Calculated properties

Sr2Ni4Mg5Zn intermetallic [#65]
functional: PET-OMat-S (machine-learned potential)
conventional cell volume: 481.5 Å³
number of formula units Z: 2

Ca2Bi2O7 [P3121]
functional: r2SCAN meta-GGA
conventional cell volume (66 atoms): 929.9 Å³

Ga2Al2BSb5 [#160]
functional: PET-OMAD-S (machine-learned potential)
conventional cell volume (hexagonal axes): 795.8 Å³
number of atoms in the cell: 30
volume per atom: 26.53 Å³

CaAgAs (calcium silver arsenide) [#194]
functional: SevenNet-0 (machine-learned potential)
conventional cell volume (Z = 2): 135.7 Å³

HfZr3Ta2Nb2Ge4 [#5]
functional: SevenNet-l3i5 (machine-learned potential)
conventional cell volume: 449.0 Å³
number of formula units Z: 2

Li6Ni13Si6O32 [#2]
functional: r2SCAN+U
conventional cell volume (57 atoms): 511.9 Å³
volume per atom: 8.980 Å³

Ni16Pt16Ge6Si24BAs [#1]
functional: r2SCAN meta-GGA
conventional cell volume (Z = 1): 881.3 Å³

GaAlP2 (gallium aluminum phosphide) [#26]
functional: SevenNet-l3i5 (machine-learned potential)
conventional cell volume: 167.0 Å³
number of formula units Z: 2

LaB3C3 [Amm2]
functional: r2SCAN meta-GGA
conventional cell volume: 165.6 Å³
number of formula units Z: 2

BeCdSn2Bi4 intermetallic [#82]
functional: GGA-PBEsol
conventional cell volume (Z = 2): 539.2 Å³

Zn4Sn2SiGeN8 [#1]
functional: PET-MAD-S 1.6+D3(BJ) (machine-learned potential)
conventional cell volume: 191.3 Å³
number of formula units Z: 1
volume per atom: 11.96 Å³

In3Ga2AsSb4 [#8]
functional: MACE-MPA-0+D3(BJ) (machine-learned potential)
conventional cell volume: 619.0 Å³
number of formula units Z: 2